[r2SCAN+rVV10] film of cubic FeCo(110) on hexagonal WSe2(0001): shortest distance across = 2.49 Å, interface dipole = 0.66 eV
[PET-OMat-S (machine-learned potential)] CsAgH3 (space group I4/mmm): elastic constant C44 = 10.66 GPa, Poisson's ratio (Hill average) = 0.230, longitudinal speed of sound in a polycrystal = 2.131 km/s, transverse speed of sound in a polycrystal = 1.262 km/s, elastic Debye temperature = 154.6 K
[DFT (r2SCAN)] Cs2EuF6 (space group P-3m1): effective density of valence states at 300 K = 1.1e+21 per cm³, distance to the next valence band of its spin = 0.31 eV, distance to the valence top of the other spin = 0.61 eV
[DFT (r2SCAN)] europium(II) tetraborate (space group Pmn2_1), at a temperature of 600 K: lattice thermal conductivity = 6.7 W/(m K), isotopically pure lattice thermal conductivity = 6.8 W/(m K), lattice thermal conductivity in 100 nm grains = 5.1 W/(m K), lattice thermal diffusivity = 1.7 mm²/s, isochoric heat capacity = 3.96 MJ/(m³ K), heat capacity weighted anharmonic linewidth percent of frequency = 1.8
[DFT (r2SCAN)] AuInGa2 (space group R3m): mean Bader charge (Au) = -0.94 e, mean Bader charge (In) = 0.38 e, mean Bader charge (Ga) = 0.28 e
[DFT (r2SCAN)] K4PaNp3O12 (space group C2/m): electron mass (along c) = 2.7 m_e, electron mass (normal to the bc plane) = 36 m_e, electron mass (along b) = 36 m_e
[DFT (r2SCAN)] HfTiZn6 (space group P4/mmm): sizes of spin moments (with spin-orbit coupling, Ti) = 0.67 μB
[DFT (r2SCAN)] V6Mo5Fe (space group Immm), (1 2 3) face: work function = 4.58 eV
[DFT (r2SCAN)] ScTiO (space group P4/nmm): elastic constant (C11) = 226 GPa, elastic constant (C12) = 87.0 GPa, elastic constant (C13) = 123 GPa, elastic constant (C33) = 220 GPa, elastic constant (C44) = 98.7 GPa, elastic constant (C66) = 83.6 GPa
[DFT (r2SCAN)] strontium scandate (space group Fd-3m): vibrational free energy (50 K) = 61 meV/atom, vibrational free energy (100 K) = 60 meV/atom, vibrational free energy (200 K) = 51 meV/atom, vibrational free energy (298 K) = 35 meV/atom, vibrational free energy (600 K) = -53 meV/atom, vibrational free energy (1000 K) = -225 meV/atom
[DFT (r2SCAN)] MgCr6P4 (space group P-6m2): elastic constant (C11) = 209 GPa, elastic constant (C12) = 61.4 GPa, elastic constant (C13) = 48.0 GPa, elastic constant (C33) = 193 GPa, elastic constant (C44) = 73.3 GPa
[r2SCAN+U] LiNbO3-type FeScO3, at a temperature of 600 K: lattice thermal conductivity (a) = 5.9 W/(m K), lattice thermal conductivity (b) = 5.9 W/(m K), lattice thermal conductivity (c) = 5.7 W/(m K)
[r2SCAN with HSE06 band edges] chalcopyrite cadmium silicon diarsenide, cadmium-on-arsenic antisite defect (Cd_As): transition level above valence band (+1/0) = 0.91 eV, transition level below conduction band (+1/0) = 0.52 eV, transition level above valence band (0/-1) = 1.08 eV, transition level below conduction band (0/-1) = 0.35 eV
[HISS] Sb2SnSe5 (space group P1), -1.6% biaxial strain in the (001) plane: computed smallest direct gap = 2.536 eV
[DFT (r2SCAN)] HoCo3Cu2 (space group P6/mmm): mean Bader charge (Ho) = 1.61 e, mean Bader charge (Co) = -0.26 e, mean Bader charge (Cu) = -0.42 e
[DFT (r2SCAN)] LuAuAl (space group P-62m): volume = 19.8 Å³/atom